Calculations on K2NiF4-type Ba2ZrO4 with DFT (PBEsol) yield a unit-cell volume of 231.9 Å³, a number of atoms in the cell of 14 and a volume per atom of 16.56 Å³.

Calculations on orthorhombic CsRbPdGe2 [Pmma, no. 51] with r2SCAN+rVV10 yield a unit-cell volume of 332.7 Å³, a number of atoms in the cell of 10 and a volume per atom of 33.27 Å³.

With MACE-MPA-0 (machine-learned potential), we obtain for tetragonal YCr2Ga2 [I4/mmm, no. 139] a unit-cell volume of 180.5 Å³ and a number of formula units Z of 2.

Calculations on cubic SnSi2 [Fm-3m, no. 225] with r2SCAN meta-GGA yield a unit-cell volume of 277.6 Å³ and a number of atoms in the cell of 12.

With DFT (PBEsol), we obtain for orthorhombic Ge3SnS2Se2 [Cmmm, no. 65] a unit-cell volume (16 atoms) of 344.5 Å³.

Calculations on cubic LiNdPb6 [Fm-3m, no. 225] with DFT-LDA yield a unit-cell volume (32 atoms) of 866.9 Å³.

With SevenNet-0 (machine-learned potential), we obtain for monoclinic GaAl3N3As [Cm, no. 8] a unit-cell volume of 220.0 Å³ and a number of atoms in the cell of 16.

With r2SCAN meta-GGA, we obtain for tetragonal BaHN [I4mm, no. 107] a unit-cell volume (6 atoms) of 104.6 Å³.

Calculations on rhombohedral SrAu2Sn [R-3m, no. 166] with SevenNet-0 (machine-learned potential) yield a unit-cell volume (hexagonal axes) of 314.4 Å³ and a number of atoms in the cell of 12.

Calculations on trigonal As3AlN3P [P3m1, no. 156] with SOGGA yield a unit-cell volume of 131.7 Å³ and a number of atoms in the cell of 8.

Calculations on monoclinic RbEuAsS3 [P21/c, no. 14] with r2SCAN+rVV10 yield a unit-cell volume of 628.1 Å³ and a number of formula units Z of 4.

With rVV10, we obtain for trigonal SbCl3 [P-31m, no. 162] a unit-cell volume of 235.9 Å³ and a number of formula units Z of 2.

Calculations on orthorhombic Zr2NiPt [Pmc21, no. 26] with SG4 yield a unit-cell volume of 140.5 Å³, a number of formula units Z of 2 and a volume per atom of 17.56 Å³.

With r2SCAN+rVV10, we obtain for Ca4Bi2N [I4/mmm] a unit-cell volume (Z = 2) of 373.0 Å³.

With r2SCAN meta-GGA, we obtain for PbHf(BO3)2 [R-3] a unit-cell volume (hexagonal axes, 30 atoms) of 369.0 Å³ and a volume per atom of 12.30 Å³.

Calculations on monoclinic EuSb11As12Te35I [Cm, no. 8] with r2SCAN+rVV10 yield a unit-cell volume (120 atoms) of 3823 Å³.

With DFT (PBEsol), we obtain for tetragonal CoCuO4 [I41md, no. 109] a unit-cell volume of 215.5 Å³ and a number of formula units Z of 4.

Calculations on orthorhombic SnGeSi14 [Amm2, no. 38] with SevenNet-0 (machine-learned potential) yield a unit-cell volume (32 atoms) of 679.8 Å³.

Calculations on monoclinic TaIr5 [C2/m, no. 12] with r2SCAN+rVV10 yield a unit-cell volume of 174.7 Å³ and a number of formula units Z of 2.

Calculations on orthorhombic Ti2GeSi3 [C2221, no. 20] with r2SCAN meta-GGA yield a unit-cell volume of 346.3 Å³ and a number of atoms in the cell of 24.

Calculations on rhombohedral LiAlO2 [R3m, no. 160] with DFT (PBEsol) yield a unit-cell volume (hexagonal axes, 12 atoms) of 105.9 Å³ and a volume per atom of 8.826 Å³.

With r2SCAN meta-GGA, we obtain for trigonal NaBaVO4 [P3m1, no. 156] a unit-cell volume of 214.6 Å³ and a number of formula units Z of 2.

Calculations on rhombohedral Hf5Ga2C3 [R-3m, no. 166] with r2SCAN meta-GGA yield a unit-cell volume (hexagonal axes) of 464.4 Å³ and a number of formula units Z of 3.

Calculations on YAlSe3 [Cmc21] with rev-vdW-DF2 yield a unit-cell volume (20 atoms) of 549.6 Å³.